First-principles data

crystal  symmetry  case  theory  remark  result
Zn3(BO3)(PO4) (zinc borate phosphate)  No. 8  Zn vacancy (V_Zn) diffusion, ion charge: 2, path: the easiest  r²SCAN on a learned potential's paths  -  migration barrier 0.79 eV
θ-aluminum(III) oxide  -  migration of the Na interstitial, q = +1  r²SCAN  this method missed its lab check  migration energy along the [0 1 0] direction 0.37 eV
SrTiO3  I4/mcm  He migration by the interstitial mechanism, tetragonal, charge 0  r²SCAN  -  3D migration barrier 0.83 eV
4H-carborundum  -  migration of the Al interstitial, q = +3  HSE06  -  E_m in the (0 0 1) plane 2.42 eV
BN  F-43m  Fe migration by the vacancy mechanism, zinc-blende, on B's site, paired with a vacancy of B, charge -3, unpaired electrons: 1  r²SCAN  -  3D migration barrier 4.57 eV; energy of the highest saddle point for an impurity jump 1.81 eV
BiAuO3  No. 57  Bi vacancy (V_Bi) diffusion, ion charge: 3, path: the easiest  r²SCAN on a learned potential's paths  -  migration barrier 2.28 eV
L21 ScCu2In  -  migration of the Cu interstitial, path: the easiest  r²SCAN on a learned potential's paths  -  migration barrier 0.09 eV
zinc-blende boron monoarsenide  -  migration of the Zr interstitial, q = 0  HSE06  this method missed its lab check  3D migration barrier 2.33 eV